Computed values

With r2SCAN+rVV10 and r2SCAN, we obtain for RbErS2 [R-3m, no. 166] a mean energy of the longitudinal polar phonons of 35 meV.